DFT results

Crystal; Symmetry; Method; Remark; Result
H6 Ni1 Sr1; R-3m; MACE-MPA-0+D3(BJ) (machine-learned potential); -; "unit cell volume (hexagonal axes) 218.9 Å³; number of atoms in the cell 24"
Cu1 Fe2 Nb3; P4/mmm; r2SCAN meta-GGA; doubtful; "unit cell volume 88.43 Å³; number of formula units Z 1"
O6 Sr1 W2; C2/m; HSE06 hybrid DFT; -; unit cell volume (Z = 2) 251.8 Å³
Mn1 Pt1 Zr1; P4/nmm; HSE06 hybrid DFT; not the ground state; unit cell volume (6 atoms) 108.9 Å³
L12 Ni3Au; -; EAM (force field); -; unit cell volume (4 atoms) 49.50 Å³
Pt5 Se4; P21/c; revPBE+D3; -; unit cell volume (18 atoms) 328.1 Å³
MnNi5Ga6; Immm; DFT (PBEsol); not the ground state; "unit cell volume 287.4 Å³; number of atoms in the cell 24"
Nb2 O8 Ti1 V1; Imm2; r2SCAN meta-GGA; -; unit cell volume (Z = 2) 267.5 Å³
B1 Hf2; R3m; HSE06 hybrid DFT; -; unit cell volume (hexagonal axes, 18 atoms) 295.4 Å³
CaCrIrO6; P-31c; r2SCAN meta-GGA; -; "unit cell volume 221.2 Å³; number of formula units Z 2"
Cs4 Sb2 Zn1; R-3m; DFT-LDA; -; "unit cell volume (hexagonal axes) 987.9 Å³; number of formula units Z 3"
Ti3CN2; Immm; DFT (PBEsol); -; "unit cell volume 113.9 Å³; number of formula units Z 2"
Mg3UN4; P2/c; HSE06 hybrid DFT; -; unit cell volume (16 atoms) 183.8 Å³
Ba2 Ni1 Si3; Pmm2; DFT-LDA; -; unit cell volume (6 atoms) 139.3 Å³
O5 Ta2; P63/mmc; HSE06 hybrid DFT; -; "unit cell volume 600.6 Å³; number of atoms in the cell 42"
In6 Sn1 Sr2; P-3m1; DFT-LDA; -; "unit cell volume 239.1 Å³; number of atoms in the cell 9; volume per atom 26.57 Å³"
ZrGeCSi; P3m1; PET-OMAD-S (machine-learned potential); -; "unit cell volume 72.51 Å³; number of formula units Z 1"
Y2ScRh3; P4/mmm; r2SCAN meta-GGA; -; unit cell volume (Z = 1) 113.0 Å³
Ca1 Cu3 La2 Si3; P-6m2; r2SCAN meta-GGA; -; unit cell volume (Z = 1) 189.2 Å³
Ba1 O6 Sn1 Zr2; Amm2; BLYP; -; "unit cell volume 313.6 Å³; number of formula units Z 2; volume per atom 15.68 Å³"
YAgSe2; P2/m; MACE-MPA-0 (machine-learned potential); -; unit cell volume (Z = 2) 216.7 Å³
Be1 Cd5 Te6; R3; MACE-MPA-0+D3(BJ) (machine-learned potential); -; "unit cell volume (hexagonal axes) 1167 Å³; number of atoms in the cell 36"
As1 Li1 Rb2 S4; I-42m; r2SCAN+rVV10; -; "unit cell volume (Z = 2) 406.7 Å³; volume per atom 25.42 Å³"
InGa2PSb2; P3m1; r2SCAN meta-GGA; -; "unit cell volume (Z = 1) 167.6 Å³; volume per atom 27.93 Å³"
Ag1 Al1 Se2; P42/m; DFT (PBEsol); -; "unit cell volume 224.6 Å³; number of formula units Z 2; volume per atom 28.08 Å³"
Ga2 O4 Zn1; R-3; r2SCAN meta-GGA; -; "unit cell volume (hexagonal axes) 1654 Å³; number of formula units Z 18"
Nb1 O4 V1; I-4m2; DFT (PBEsol); -; unit cell volume (12 atoms) 143.5 Å³
Ni1 Pt1 Y2; P4/mmm; r2SCAN meta-GGA; -; "unit cell volume (Z = 1) 80.74 Å³; volume per atom 20.18 Å³"
AgHg2TcF6; P2/m; r2SCAN meta-GGA; -; "unit cell volume (10 atoms) 181.6 Å³; volume per atom 18.16 Å³"
Li3 O6 Ti1 V2; C2/m; r2SCAN+U; -; unit cell volume (24 atoms) 216.7 Å³
Rh1 Sn1 Sr1; P4/nmm; r2SCAN+D3(BJ)-ATM; -; "unit cell volume 152.8 Å³; number of formula units Z 2"
Se2 Zr1; P42/nmc; DFT (PBEsol); -; "unit cell volume (Z = 2) 139.7 Å³; volume per atom 23.28 Å³"